DFT results

According to rSCAN, CsKPb2As2 in P3m1, no. 156 has a volume of the conventional unit cell of 214.8 Å³, a number of atoms in the cell of 6 and a volume per atom of 35.80 Å³.
According to WC, RbCdClBr2 in P2_1/m, no. 11 has a volume of the unit cell of 320.4 Å³, a number of formula units Z of 2 and a volume per atom of 32.04 Å³.
At the optB88-vdW level, aluminum antimonide shows a cell volume V (8 atoms) of 241.7 Å³ and a volume per atom of 30.21 Å³.
According to TM, TiTaCo2Si2 in Amm2, no. 38 has a conventional cell volume (12 atoms) of 154.5 Å³.
According to r2SCAN, ScCoIrSn in F-43m, no. 216 has a volume of the conventional unit cell of 256.8 Å³ and a number of formula units Z of 4.
At the PET-OMAD-S (machine-learned potential) level, Ru3Al2Si in P-3m1 shows a cell volume (Z = 1) of 76.53 Å³ and a volume per atom of 12.75 Å³.
At the LDA level, tin monosulfide in F-43m, no. 216 shows a unit cell volume (Z = 4) of 254.2 Å³ and a volume per atom of 31.77 Å³.
According to r2SCAN, Y6PN2S2 in C2/m, no. 12 has a unit cell volume (22 atoms) of 442.9 Å³.
At the PET-OMAD-S (machine-learned potential) level, MgCuAl in Cmcm, no. 63 shows a unit cell volume of 193.6 Å³ and a number of atoms in the cell of 12.
At the r2SCAN level, Fe2Co2Ge in R-3m, no. 166 shows a unit cell volume (hexagonal axes, Z = 3) of 174.3 Å³.
At the r2SCAN level, Ag3Pb(PO4)2 in C2/m, no. 12 shows a cell volume (Z = 2) of 369.3 Å³.
According to PBEsol, RbPb2AsBr2 in P-6m2, no. 187 has a volume of the unit cell (Z = 1) of 194.8 Å³.
At the r2SCAN level, K2PtBi in Cmcm shows a cell volume V of 517.0 Å³ and a number of formula units Z of 4.
At the PBE+U level, LiCrF5 in P2_1/c, no. 14 shows a volume of the unit cell of 395.4 Å³, a number of formula units Z of 4 and a volume per atom of 14.12 Å³.
At the SevenNet-l3i5 (machine-learned potential) level, B2 nickel monosilicide in Pm-3m, no. 221 shows a volume of the unit cell (Z = 1) of 22.59 Å³.
According to r2SCAN+U, orthorhombic CuGeO3 in Pmma has a unit cell volume of 120.7 Å³ and a number of formula units Z of 2.